DFT (PBEsol) run on MgCu₂SiS₄ (No. 31), +1.5% biaxial strain in the (001) plane, other dimensions held (remark: without LO-TO splitting) finished: maximum zone-center phonon frequency (no LO-TO splitting) = 494 cm-1
r2SCAN+rVV10 run on Ag(111) on top of rock salt-type VC(001) finished: ideal work of separation = 1.67 J m⁻², W_adh (upper limit 2 × metal surface energy) = 1.67 J m⁻², contact angle = 69 deg, interface spacing = 2.40 angstrom
r2SCAN+rVV10 run on tantalum pentabromide (TaBr₅) (No. 12) finished: me*[010] = 4.9 m₀, me* at 25° from the ab-plane normal = 5.8 m₀, effective electron mass at 7° to the [101̄] direction = 12 m₀
r2SCAN meta-GGA run on NiZnSn (No. 129) finished: density of states at the Fermi level with spin-orbit coupling = 0.50 per eV per atom
r2SCAN meta-GGA run on NbRuPd (Cmcm) finished: elastic tensor component C44 = 21.0 GPa, elastic tensor component C55 = 117 GPa, elastic tensor component C66 = 98.1 GPa
r2SCAN meta-GGA run on Bi₂S₆O₂₁ (No. 2) finished: V/N = 14 Å³ per atom
r2SCAN meta-GGA run on Ag₇V₈O₂₄ (No. 5) finished: formation energy from the elements = -1.9 eV/atom
PBE0 run on α-quartz germanium dioxide (No. 152), N-on-O substitution (NO) finished: E(+/0) - E_VBM = 1.81 eV, E(0/−) - E_VBM = 3.91 eV
evGW@r2SCAN run on AgRhS2 (R-3m) finished: calculated smallest direct gap = 1.701 eV
PET-MAD-S 1.6+D3(BJ) (machine-learned potential) run on K₂Na₂PoS (No. 129) (remark: without LO-TO splitting) finished: maximum zone-center phonon frequency (no LO-TO splitting) = 252 cm-1
HSE06 with spin–orbit coupling run on MgZn₂P₂ (No. 164), mobile electrons finished: thermoelectric power at 600 K and a carrier density of 1e+18 cm⁻³ = -567 μV/K, thermoelectric power at 600 K and a carrier density of 1e+19 cm⁻³ = -370 μV/K, thermoelectric power at 600 K and a carrier density of 1e+20 cm⁻³ = -189 μV/K, thermoelectric power at 600 K and a carrier density of 1e+21 cm⁻³ = -74 μV/K
DFT (PBEsol) run on Zn₃Se₂Te (No. 119), (100) face, 6.1 Å film finished: E_vac − E_VBM = 5.3 eV